Simulation summary

WRuIrRh (F222) by MACE-MPA-0 (machine-learned potential) -> conventional cell volume (Z = 4) 233.1 Å³
Au5Ge3F (P1) by r2SCAN -> cell volume (72 atoms) 1357 Å³, volume per atom 18.85 Å³